DFT results

Within r²SCAN, Fe4 Pt1 Ti5 (space group P4/mmm) is found to have a Ti–Fe nearest-neighbor distance of 2.54 Å and a Ti–Pt nearest-neighbor distance of 2.73 Å.

Within r2SCAN+U+rVV10, Cl5 In2 Mn1 Na1 (space group Cmc21) is found to have a Mn–Cl nearest-neighbor distance of 2.40 Å, a Na–Cl nearest-neighbor distance of 2.76 Å and an In–Cl nearest-neighbor distance of 2.98 Å.

Within r2SCAN+rVV10, Rb3K3SnI8 (space group R-3m) is found to have a Sn–I nearest-neighbor distance of 3.21 Å, a K–I nearest-neighbor distance of 3.49 Å and a Rb–I nearest-neighbor distance of 3.61 Å.

C2H6Cl4STe (space group P21/c) was studied in r2SCAN+rVV10, where its C–H nearest-neighbor distance equals 1.09 Å, its C–S nearest-neighbor distance equals 1.80 Å and its Te–Cl nearest-neighbor distance equals 2.38 Å.

Within r²SCAN, Ag3 Au8 Cu2 (space group P2/m) is found to have a Cu–Cu nearest-neighbor distance of 2.50 Å, a Cu–Au nearest-neighbor distance of 2.61 Å, an Ag–Au nearest-neighbor distance of 2.84 Å and an Ag–Ag nearest-neighbor distance of 2.87 Å.

Mo5 Nb6 Si1 (space group Immm) was studied in r²SCAN, where its Nb–Mo nearest-neighbor distance equals 2.73 Å and its Nb–Si nearest-neighbor distance equals 2.80 Å.

Within r²SCAN, As1 Ca1 Pt1 (space group I41md) is found to have a Pt–As nearest-neighbor distance of 2.43 Å and a Ca–As nearest-neighbor distance of 3.16 Å.

Ba1 Ge3 O9 Sr2 (space group P-1) was studied in r²SCAN, where its Ge–O nearest-neighbor distance equals 1.71 Å, its Sr–O nearest-neighbor distance equals 2.46 Å and its Ba–O nearest-neighbor distance equals 2.59 Å.

Within r²SCAN, Ba2 Ge3 Mg6 (space group P-62m) is found to have a Mg–Ge nearest-neighbor distance of 2.70 Å and a Ba–Mg nearest-neighbor distance of 3.52 Å.

Ag4 In1 La1 (space group F-43m) was studied in r²SCAN, where its Ag–Ag nearest-neighbor distance equals 2.81 Å, its Ag–In nearest-neighbor distance equals 3.31 Å and its La–Ag nearest-neighbor distance equals 3.31 Å.

Cu1 In2 Pd8 (space group C2/m) was studied in r²SCAN, where its Pd–Cu nearest-neighbor distance equals 2.62 Å, its Pd–In nearest-neighbor distance equals 2.68 Å and its Pd–Pd nearest-neighbor distance equals 2.69 Å.

Within r²SCAN, B1 C1 Hf1 Ni1 (space group P4/nmm) is found to have a B–C nearest-neighbor distance of 1.52 Å, a Ni–B nearest-neighbor distance of 2.06 Å and a Hf–C nearest-neighbor distance of 2.18 Å.

Within r²SCAN, Ge1 Si2 Ti5 (space group I4/mcm) is found to have a Si–Si nearest-neighbor distance of 2.41 Å, a Ti–Si nearest-neighbor distance of 2.56 Å and a Ti–Ge nearest-neighbor distance of 2.71 Å.

Ni12 Si7 Y2 (space group P-6) was studied in r²SCAN, where its Ni–Si nearest-neighbor distance equals 2.20 Å and its Y–Si nearest-neighbor distance equals 2.93 Å.

Within r²SCAN, UWC2 (space group Pnma) is found to have a W–C nearest-neighbor distance of 2.13 Å and a U–C nearest-neighbor distance of 2.39 Å.

AlZr4S8 (space group F-43m) was studied in r²SCAN, where its Al–S nearest-neighbor distance equals 2.29 Å and its Zr–S nearest-neighbor distance equals 2.52 Å.

K2MnU2Se6 (space group C2/m) was studied in r2SCAN+rVV10, where its Mn–Se nearest-neighbor distance equals 2.75 Å, its U–Se nearest-neighbor distance equals 2.83 Å and its K–Se nearest-neighbor distance equals 3.27 Å.

Within r²SCAN, In3 Mg1 Rh4 (space group I4/mmm) is found to have a Rh–In nearest-neighbor distance of 2.73 Å and a Mg–Rh nearest-neighbor distance of 2.75 Å.

Within r2SCAN+rVV10, Mn2 Ni1 Se5 (space group Cmcm) is found to have a Ni–Se nearest-neighbor distance of 2.26 Å and a Mn–Se nearest-neighbor distance of 2.47 Å.

Se4 Ti2 V1 (space group Cm) was studied in r²SCAN, where its Ti–Se nearest-neighbor distance equals 2.49 Å and its V–Se nearest-neighbor distance equals 2.54 Å.

Bi1 O8 Sb1 Y2 (space group Cmmm) was studied in r²SCAN, where its Sb–O nearest-neighbor distance equals 1.95 Å, its Bi–O nearest-neighbor distance equals 2.03 Å and its Y–O nearest-neighbor distance equals 2.22 Å.

Ge3 Te4 (space group R-3m) was studied in r2SCAN+rVV10, where its Ge–Te nearest-neighbor distance equals 2.78 Å.

DyFe2Ge2 (space group I4/mmm) was studied in r²SCAN, where its Fe–Ge nearest-neighbor distance equals 2.45 Å and its Dy–Ge nearest-neighbor distance equals 3.03 Å.

O4 Rb2 W1 (space group C2/m) was studied in r²SCAN, where its W–O nearest-neighbor distance equals 1.78 Å and its Rb–O nearest-neighbor distance equals 2.82 Å.

Within r²SCAN, Ba2 O12 Pt3 Sn1 (space group Cm) is found to have a Pt–O nearest-neighbor distance of 1.93 Å, a Sn–O nearest-neighbor distance of 2.04 Å and a Ba–O nearest-neighbor distance of 2.70 Å.

Within r²SCAN, PrRu3B2 (space group P6/mmm) is found to have a Ru–B nearest-neighbor distance of 2.21 Å and a Pr–Pr nearest-neighbor distance of 3.03 Å.

Co1 Fe3 Nb2 (space group R-3m) was studied in r²SCAN, where its Fe–Co nearest-neighbor distance equals 2.43 Å and its Nb–Fe nearest-neighbor distance equals 2.84 Å.

La1 Sb2 Zr1 (space group R-3m) was studied in r2SCAN+rVV10, where its Zr–Sb nearest-neighbor distance equals 2.96 Å and its La–Sb nearest-neighbor distance equals 3.20 Å.

Within r²SCAN, Dy1 Eu1 In4 Pd2 (space group Amm2) is found to have a Pd–In nearest-neighbor distance of 2.76 Å, a Dy–Pd nearest-neighbor distance of 2.97 Å and a Eu–Pd nearest-neighbor distance of 2.97 Å.

Ca5Sb2As2 (space group Cmce) was studied in r2SCAN+rVV10, where its Sb–Sb nearest-neighbor distance equals 2.82 Å and its Ca–As nearest-neighbor distance equals 2.99 Å.

Within r²SCAN, VCuGa2 (space group P4/mmm) is found to have a Cu–Ga nearest-neighbor distance of 2.64 Å and a V–Ga nearest-neighbor distance of 2.64 Å.

Within r2SCAN+rVV10, Ag1 Se4 Te1 (space group P2/c) is found to have a Se–Se nearest-neighbor distance of 2.33 Å, an Ag–Se nearest-neighbor distance of 2.64 Å and a Te–Se nearest-neighbor distance of 2.78 Å.